Calculated properties

At the r²SCAN level, LaRu<sub>2</sub>Ge<sub>2</sub> (I4/mmm) shows a ρ<sub>a</sub>(300 K) of 31 μΩ cm and a resistivity ρ<sub>c</sub> at T = 300 K of 11 μΩ cm.
At the PBEsol + spin-orbit coupling level, La2Ir2Cu (Immm) shows a ρ<sub>a</sub>(300 K) of 38 μΩ cm, a 300 K resistivity in the b direction of 85 μΩ cm and a resistivity ρ<sub>c</sub> at T = 300 K of 42 μΩ cm.